Calculated properties

formula & symmetry & system & functional & remark & result & expt. \\
\hline
cubic ZrW$_3$N$_4$ & Pm$\bar{3}$m, #221 & - & PW91 & - & V/N 10.8 Å³ per atom & - \\
tetragonal EuRe$_4$B$_4$ & P4$_2$/n, #86 & - & PBE & - & V/N 13.1 Å³ per atom & - \\
cubic Ba$_4$Al$_{10}$Sn$_{13}$ & I$\bar{4}$3m, #217 & - & r²SCAN+rVV10 & - & calculated energy gap 0.00 eV & - \\
tetragonal RuVSbO$_6$ & P4$_2$nm, #102 & - & r2SCAN & - & net magnetic moment μ 0.00 μB per atom & - \\
double perovskite La$_2$CoPtO$_6$ & - & - & r²SCAN+U & - & V/N 12.6 Å³ per atom & - \\
shandite-type Ni$_3$In$_2$S$_2$ & - & - & PBE & - & average DOS within approximately ±0.2 eV of the Fermi level 0.493 states/eV per atom & - \\
TiNb2 & P-3m1 & - & r2SCAN & - & D$_{calc}$ 7.28 g cm⁻³; formation energy with respect to competing phases 30 meV/atom; cohesive energy 5.82 eV atom⁻¹; DOS(E$_F$) 1.35 per eV per atom & - \\
orthorhombic K$_3$Au$_5$Pb & Imma, #74 & - & r2SCAN & - & D$_{calc}$ 9.11 g cm⁻³; formation energy with respect to competing phases -27 meV/atom; cohesive energy 2.86 eV atom⁻¹; DOS(E$_F$) 0.20 per eV per atom & - \\
Ta3MoSe8 & Cm & P substituting for Se (site 7 of 8), 12.5% P & LDA & - & average DOS within approximately ±0.4 eV of the Fermi level 0.576 states/eV per atom & - \\
orthorhombic BN & Fmm2, #42 & (010) in-plane biaxial strain of +1.5% & HSE06@PBE & - & calculated energy gap 4.53 eV & unstrained BN (hexagonal (α-BN), P63/mmc): band gap = 6.0 eV (approximate) \\
orthorhombic BaAl$_2$S$_4$ & Fdd2, #43 & - & r2SCAN & - & net magnetic moment μ 0.00 μB per atom & - \\
tetragonal FeAsO$_4$ & I4$_1$md, #109 & - & r²SCANh & - & calculated energy gap 1.74 eV & - \\
cubic double perovskite Sr$_2$AlSbO$_6$ & - & - & an optimally tuned hybrid with spin-orbit coupling & - & calculated energy gap 5.32 eV & - \\
monoclinic IrI2Cl & C2/m & - & r²SCAN+rVV10 & - & D$_{calc}$ 6.68 g cm⁻³; formation energy with respect to competing phases 18 meV/atom; cohesive energy 3.32 eV atom⁻¹ & - \\
trigonal SrMg$_2$N$_2$ & P$\bar{3}$m1, #164 & - & PBEsol & - & wavenumber of the lowest-lying optical phonon at the Brillouin zone centre (negative if imaginary) 136.5 cm⁻¹; average κ$_L$ at 300 K 9.656 W m⁻¹ K⁻¹; in-plane (⊥ c) lattice thermal conductivity at 300 K 10.90 W m⁻¹ K⁻¹; c-axis component of the lattice thermal conductivity tensor at 300 K 7.158 W m⁻¹ K⁻¹; orientation-averaged phonon thermal conductivity at 300 K for isotopically pure material 9.800 W m⁻¹ K⁻¹ & - \\
500 °C-annealed MoS$_2$ with a WS$_2$ content of 10% and tantalum doping of 10^20.59 cm⁻³ (growth conditions: 1100 °C, anion share 0.7, 10^−2 bar hydrogen) & - & - & HSE06 defect energies with mass action & hydrogen from H2 or its compound with the anion, whichever gives it the lower chemical potential; in holes, at the solubility limit & log₁₀(doping limit/cm⁻³) 20.78 & - \\